According to HSE06, monoclinic C₁₉H₁₈O (No. 5) has a theoretical minimum vertical gap between the valence and conduction bands of 3.49 eV and a theoretical band gap in the presence of spin-orbit coupling of 3.49 eV.
At the r²SCAN level, TlCdO(AsO4) (C2/c) shows a ΔE_hull of 32 meV per atom, an E_coh of 3.72 eV/atom, a calculated density of 7.01 g/cm^3 and a ΔEf with SOC of -1.180 eV/atom.
At the r²SCAN level, rhombohedral LaRhF₆ (No. 148) shows a theoretical minimum vertical gap between the valence and conduction bands of 2.66 eV.
According to r²SCAN shifted to the HSE06 gap, hexagonal CsF₅ (No. 194) has an energy at which direct absorption first reaches 10 per micrometre of 5.07 eV, an α_direct at λ = 589 nm of 0.00 per μm and an ideal solar cell efficiency for a 0.5 μm thick absorber with direct absorption only of 0.0 %.